Simulation summary

crystal  space group  theory  elastic stiffness constant C11 [GPa]  elastic stiffness constant C12 [GPa]  elastic stiffness constant C13 [GPa]  elastic stiffness constant C22 [GPa]  elastic stiffness constant C23 [GPa]  elastic stiffness constant C33 [GPa]
C18H10Ca2CuO14  P-1  r²SCAN+rVV10  32.8  16.6  11.8  109  18.2  78.8